KNaPt4Se3S3 in Cm was studied in PET-OMAD-S+D3(BJ) (machine-learned potential), where its conventional cell volume equals 500.5 Å³ and its number of formula units Z equals 2. Within r2SCAN, the sodium magnesium hydride NaMgH3 in R-3c is found to have a conventional cell volume (hexagonal axes) of 328.8 Å³, a number of atoms in the cell of 30 and a volume per atom of 10.96 Å³. intermetallic Ca3YPd4 in Pm was studied in r2SCAN, where its conventional cell volume (Z = 1) equals 183.8 Å³. HfTa2C2 in Immm was studied in HSE06, where its conventional cell volume equals 136.6 Å³ and its number of formula units Z equals 2.